MoCo2, (001) film, about 8 Å thick ({0001} on the underlying hexagonal axes)
functional: vdW-DF2
work function: 5.13 eV

half-Heusler RuHfSb
functional: r²SCAN
spectral position of the reflectivity minimum: 570 nm
reflectivity at the dip: 21 %

CaAgTl2Cl5 [Cmc2_1]
functional: r²SCAN+rVV10
ΔH_f: -1.62 eV atom⁻¹

Mg2NCl [P6_3/mmc]
functional: MS2
calculated direct band gap: 2.889 eV

PdZrAs [Pmmn]
functional: r²SCAN
As 4p orbital occupancy per atom: 3.7
occupied As 4p band center relative to the Fermi level: -4.75 eV

YCeSe3 [Cmcm]
functional: r²SCAN+rVV10
ΔH_f: -2.21 eV atom⁻¹

Sr2PO3N [Pnma], interstitial N
functional: r²SCAN with HSE06 band edges
zero-phonon line for hole capture in charge state -1: 2.84 eV
lattice relaxation energy for hole capture by the -1 charge state: 1.31 eV
mean phonon energy E_ph for capture of a hole by the -1 charge state: 74 meV
classical activation energy for non-radiative capture of a hole by the defect with charge -1: 0.45 eV
PL band maximum ħω_max for radiative capture of a VBM hole in charge state -1: 1.53 eV
emission linewidth at room temperature for hole capture by the -1 charge state: 0.77 eV

HgCu2SiS4 [I-42m], electrons in the conduction band
functional: r²SCAN with spin–orbit coupling
remark: The undoped crystal's own electrons and holes change the coefficient by 10 μV/K or more up to 10¹⁸ per cm³ at 900 K, and the second set's often at heavier doping and lower temperature too. Those values hang on the gap, and on giving electrons and holes the same relaxation time. r2SCAN usually makes a gap too narrow. HSE06 gives these bands a gap of 1.56 eV
Seebeck coefficient α for a doping density of 1e+18/cm³ at 900 K: -311 μV K⁻¹
Seebeck coefficient α for a doping density of 1e+19/cm³ at 900 K: -275 μV K⁻¹
Seebeck coefficient α for a doping density of 1e+20/cm³ at 900 K: -153 μV K⁻¹